Simulation summary

formula  symmetry  theory  result
W2C  Pbcn  r²SCAN  unit cell volume (Z = 4) 149.2 Å³
V5Te8  C2/m  r2SCAN+rVV10  unit cell volume 645.1 Å³; number of formula units Z 2
VSn3SSe7  P3m1  HSE06+D3(BJ)  unit cell volume 276.5 Å³; number of formula units Z 1; volume per atom 23.04 Å³
Sc4SSeTe4  C2/m  PBE+D3(BJ)  unit cell volume 501.5 Å³; number of atoms in the cell 20; volume per atom 25.08 Å³